With r2SCAN+rVV10, we obtain for NiTe2(0001) grown on CdO(100) (remark: this method failed a lab check: work of separation) a W_sep of 0.644 J/m².

Calculations on Ti(0001) on Ti-terminated Ti2AlC(0001) with r2SCAN+rVV10 (remark: this method failed its lab check) yield a W_sep of 4.22 J/m² and an adhesion work (no more than twice the surface energy of the metal) of 4.22 J/m².

Calculations on KCl(100) grown on SrS2(112), coincidence cell 2 with r2SCAN+rVV10 yield a W_sep of 0.413 J/m², a shortest interfacial contact distance of 2.95 Å and an interface dipole potential step ΔV of -0.628 eV.

Calculations on Na2O(110) grown on Cu3NbS4(110) with r2SCAN+rVV10 yield a W_sep of 1.07 J/m², a shortest interfacial contact distance of 1.80 Å and an interface dipole potential step ΔV of -3.00 eV.